{"compound": "Nd3O7Sb", "space_group": "Cmcm", "method": "DFT-r2SCAN", "zz component of the Sb electric-field-gradient tensor in its principal axis system [×10²¹ V/m²]": 11.4, "asymmetry parameter η of the Sb EFG tensor": 0.13, "magnitude of e²qQ/h at the Sb site [MHz]": 150, "highest Sb NQR frequency [MHz]": 44.8}
{"compound": "CdCs2H5Rb", "space_group": "I4/mcm", "method": "DFT-r2SCAN", "electron effective mass [m₀]": 0.51}
{"compound": "Au4In2Pd", "space_group": "Cmmm", "method": "DFT-r2SCAN", "DOS at EF with SOC [per eV per atom]": 0.37}
{"compound": "AlTaTi", "space_group": "P6_3/mmc", "method": "DFT-r2SCAN", "Ti–Al nearest-neighbor distance [Å]": 2.65, "shortest Ta–Ta distance [Å]": 2.73}
{"compound": "Na7Bi2Nb5O21", "space_group": "R-3", "method": "DFT-r2SCAN", "ρ_calc [g/cm3]": 4.95, "decomposition energy (negative if stable) [meV atom⁻¹]": 10, "E_coh per atom [eV atom⁻¹]": 5.28}
{"compound": "Mn3TeO6", "space_group": "R-3", "method": "r2SCAN+U", "average on-site force constant of Mn [N/m]": 136, "average on-site force constant of Te [N/m]": 729, "average on-site force constant of O [N/m]": 203}
{"compound": "AgCs2I6La", "space_group": "P-3m1", "method": "r2SCAN+rVV10", "Cs 5p orbital occupancy per atom": 6.0, "occupied Cs 5p band centre relative to the VBM [eV]": -7.95, "Ag 4d orbital occupancy per atom": 9.9, "occupied Ag 4d band centre relative to the VBM [eV]": -2.83, "La 5d orbital occupancy per atom": 1.9, "La 4f orbital occupancy per atom": 0.2}
{"compound": "6H-ZnS", "space_group": "P63mc", "system": "at 1.5 GPa", "method": "r2SCANh", "theoretical min. direct gap [eV]": 3.515, "measured": "ZnS (6H, P63mc) at ambient pressure: band gap = 3.84 eV"}